compound  symmetry  theory  result
KTlBr₂ (potassium thallium bromide)  P4/mmm  r2SCAN shifted to the HSE06 gap + spin-orbit coupling  static index of refraction (electronic only) 1.98; ε∞ 3.91; index of refraction n for 589 nm light 2.09; birefringence Δn at long wavelengths 0.007; Δn(589 nm) 0.005; optical absorption edge at 1 μm⁻¹ (direct transitions only) 2.70 eV
Mg₂NiIrO₆ (magnesium nickel iridium oxide)  P2₁/c  r2SCAN+U  logarithmic derivative of the magnetic moment with respect to volume 0.53; bulk modulus B 160 GPa